{"compound": "ZrCuSiAs-type LaZnAsO", "space_group": "P4/nmm", "method": "GGA-PBEsol", "unit-cell volume (8 atoms) [Å³]": 146.8, "volume per atom [Å³]": 18.35}
{"compound": "LiInSe2 (lithium indium diselenide)", "space_group": "P-4m2", "method": "r²SCAN50", "cell volume V [Å³]": 101.2, "number of formula units Z": 1}
{"compound": "B2NP", "space_group": "P3m1", "method": "GGA-PBE", "unit cell volume (4 atoms) [Å³]": 35.44}
{"compound": "monoclinic arsenic telluride", "method": "revPBE+D3", "unit cell volume (Z = 4) [Å³]": 528.0, "volume per atom [Å³]": 26.40}